First-principles data

Calculations on a substitutional arsenic impurity at the oxygen site in ferroelectric orthorhombic hafnium oxide (Wyckoff position 4a (0.13, 0.43, 0.36)) with r2SCAN with HSE06 band edges (remark: further charges may be stable) yield a transition level above valence band (+3/+1) of 2.42 eV, a transition level below conduction band (+3/+1) of 3.66 eV, a transition level above valence band (+1/0) of 3.18 eV, a transition level below conduction band (+1/0) of 2.90 eV, a transition level above valence band (0/-1) of 3.41 eV and a transition level below conduction band (0/-1) of 2.67 eV.
With r2SCAN with HSE06 band edges, we obtain for lithium on the calcium site in Li4CaB2O6 (Pnnm) (remark: further charges may be stable) a transition level above valence band (0/-1) of 1.85 eV and a transition level below conduction band (0/-1) of 4.83 eV.
With HSE, we obtain for a substitutional iron impurity at the aluminum site in alpha-alumina a transition level above valence band (+2/+1) of 0.42 eV, a transition level below conduction band (+2/+1) of 7.68 eV, a transition level above valence band (+1/0) of 0.99 eV, a transition level below conduction band (+1/0) of 7.10 eV, a transition level above valence band (0/-1) of 4.14 eV and a transition level below conduction band (0/-1) of 3.95 eV.
Calculations on a substitutional nitrogen impurity at the phosphorus site in zuktamrurite (iron diphosphide) with r2SCAN with HSE06 band edges yield a transition level above valence band (+1/0) of 0.70 eV and a transition level below conduction band (+1/0) of 0.87 eV.
With PBE0, we obtain for a pair made of the hydrogen interstitial and interstitial nitrogen in wurtzite aluminum nitride (P6_3mc) a transition level above valence band (+2/+1) of 0.79 eV, a transition level above valence band (+1/0) of 2.28 eV and a transition level above valence band (0/-2) of 4.80 eV.
With DD-RSH-CAM, we obtain for Se vacancy in CdZn7Se8 (F-43m) (site 16e at 0.87 0.87 0.87) (remark: further charges may be stable) a transition level above valence band (+2/0) of 1.50 eV and a transition level below conduction band (+2/0) of 1.33 eV.
With r²SCAN, we obtain for a substitutional tellurium impurity at the silicon site in amorphous silicon-oxygen (33.3 at.% Si and 66.7 at.% O) (mean value for the sites sampled) (remark: the same calculation in HSE06 failed its lab check; a learned potential made the glass) a transition level above valence band (+2/+1) of -0.63 eV, a transition level above valence band (+1/0) of 0.43 eV and a transition level above valence band (0/-1) of 4.84 eV.
With r2SCAN with HSE06 band edges, we obtain for interstitial Ga in orthorhombic LaGaO3 (Pnma) (remark: further charges may be stable) a transition level above valence band (+3/+1) of 3.47 eV and a transition level below conduction band (+3/+1) of 1.95 eV.
Calculations on Ba on Ag's site in Ba2LaAg5S6 (C2/m) (site 4i at 0.36 0 0.04) with r2SCAN with HSE06 band edges yield a transition level above valence band (+1/0) of 2.21 eV and a transition level below conduction band (+1/0) of 0.04 eV.
With DD-RSH-CAM, we obtain for silicon on the magnesium site in Mg2SiSe4 (Pnma) (Wyckoff position 4a (0, 0, 0)) a transition level above valence band (+2/+1) of 1.30 eV, a transition level below conduction band (+2/+1) of 2.27 eV, a transition level above valence band (+1/0) of 1.51 eV and a transition level below conduction band (+1/0) of 2.06 eV.
With HSE, we obtain for selenium on the tellurium site in tetradymite-type Bi2TeSe2 a transition level above valence band (+2/0) of 0.18 eV and a transition level below conduction band (+2/0) of 1.02 eV.
With HSE, we obtain for a substitutional nitrogen impurity at the oxygen site in K6Si2O7 (P2_1/c) (Wyckoff position 2a (0, 0, 0)) a transition level above valence band (+1/0) of 0.74 eV, a transition level below conduction band (+1/0) of 4.51 eV, a transition level above valence band (0/-1) of 2.43 eV and a transition level below conduction band (0/-1) of 2.82 eV.
Calculations on F on O's site in magnesite (MgCO3) (R-3c) with r2SCAN with HSE06 band edges yield a transition level above valence band (+1/0) of 4.00 eV, a transition level below conduction band (+1/0) of 3.16 eV, a transition level above valence band (0/-1) of 5.17 eV and a transition level below conduction band (0/-1) of 1.99 eV.
Calculations on oxygen on the nitrogen site in sinoite (disilicon dinitride oxide) with DD-RSH-CAM (remark: further charges may be stable) yield a transition level above valence band (+1/-1) of 5.68 eV and a transition level below conduction band (+1/-1) of 2.45 eV.
With r²SCAN, we obtain for a pair made of a substitutional magnesium impurity at the silicon site and a substitutional magnesium impurity at the silicon site in 4H-silicon carbide (remark: Mg_Si–Mg_Si can rearrange into a lower defect) a transition level above valence band (+1/0) of 0.01 eV, a transition level above valence band (0/-1) of 0.40 eV, a transition level above valence band (-1/-2) of 0.73 eV and a transition level above valence band (-2/-3) of 1.21 eV.
With r2SCAN with HSE06 band edges, we obtain for a substitutional chlorine impurity at the oxygen site in Lu2O4 (C2/m) (lattice site 4i, frac. coords [0.4, 0, 0.55]) a transition level above valence band (+1/0) of 2.30 eV, a transition level below conduction band (+1/0) of 3.63 eV, a transition level above valence band (0/-1) of 2.92 eV and a transition level below conduction band (0/-1) of 3.01 eV.
Calculations on the hydrogen interstitial in rock-salt lead selenide (Fm-3m) with r2SCAN+rVV10 with HSE06 band edges yield a transition level above valence band (+1/-1) of 0.59 eV and a transition level below conduction band (+1/-1) of 0.14 eV.
With HSE, we obtain for Ti on Li's site in ferroelectric LiNbO3 (R3c) (remark: further charges may be stable) a transition level above valence band (+3/+2) of 3.77 eV, a transition level below conduction band (+3/+2) of 1.35 eV, a transition level above valence band (+2/+1) of 4.38 eV and a transition level below conduction band (+2/+1) of 0.74 eV.
With r2SCAN with HSE06 band edges, we obtain for a substitutional silicon impurity at the gallium site in ordered GaAs0.875P0.125 (F-43m) (on the 16e position, fractional coordinates 0.13, 0.13, 0.13) a transition level above valence band (+1/0) of 1.48 eV and a transition level below conduction band (+1/0) of 0.01 eV.
Calculations on a substitutional neodymium impurity at the mercury site in Cd2HgS3 (Cmc2_1) with r2SCAN+rVV10 with HSE06 band edges (remark: 4f levels left out) yield a transition level above valence band (+1/0) of 1.60 eV and a transition level below conduction band (+1/0) of 0.01 eV.
Calculations on a vacant cadmium site in ordered Cd0.5Zn0.5Te (R3m) with r2SCAN+rVV10 with HSE06 band edges (remark: further charges may be stable) yield a transition level above valence band (0/-2) of 0.28 eV and a transition level below conduction band (0/-2) of 1.41 eV.
With r2SCAN+rVV10 with HSE06 band edges, we obtain for interstitial indium in In2SrSe4 (Fddd) (remark: further charges may be stable) a transition level above valence band (+3/+1) of 0.36 eV and a transition level below conduction band (+3/+1) of 2.19 eV.
Calculations on a substitutional silicon impurity at the aluminum site in AlCuTeS (Cc) with r2SCAN with HSE06 band edges yield a transition level above valence band (+1/0) of 1.56 eV, a transition level below conduction band (+1/0) of 0.92 eV, a transition level above valence band (0/-1) of 1.57 eV and a transition level below conduction band (0/-1) of 0.91 eV.
With r2SCAN+rVV10 with HSE06 band edges, we obtain for a vacant oxygen site in tin monoxide (SnO) (Pmn2_1) (remark: further charges may be stable) a transition level above valence band (+2/+1) of 0.55 eV, a transition level below conduction band (+2/+1) of 1.53 eV, a transition level above valence band (+1/0) of 0.73 eV and a transition level below conduction band (+1/0) of 1.35 eV.